Computed values

Task: estimate the PBEsol result for the (110) surface of Ti3Mo (Imma) (6.8 Å film).
Answer: vacuum work function 4.5 eV

Q: What does r2SCAN give for the (301) surface of Ni8Pd (I4/mmm)?
A: The vacuum work function is 4.8 eV.